Simulation summary

When gold silicide (AuSi) [Cmcm, #63] is calculated with r²SCAN, the E_above_hull is 1 meV atom⁻¹, the cohesive energy is 4.06 eV/atom, the electronic density of states at the Fermi level N(E$_{F}$) is 0.04 per eV per atom, the Sommerfeld constant without mass enhancement is 0.18 mJ/(mol K²), the mass per unit volume is 8.49 g/cm^3 and the spin-orbit-corrected formation energy per atom is -0.031 eV/atom.
When Ba$_{6}$SeS$_{3}$Cl$_{2}$ [C2/m, #12] is calculated with r2SCAN+rVV10, the E_above_hull is 0.0 meV atom⁻¹, the cohesive energy is 4.72 eV/atom, the electronic density of states at the Fermi level N(E$_{F}$) is 0.33 per eV per atom, the Sommerfeld constant without mass enhancement is 9.2 mJ/(mol K²) and the mass per unit volume is 4.55 g/cm^3.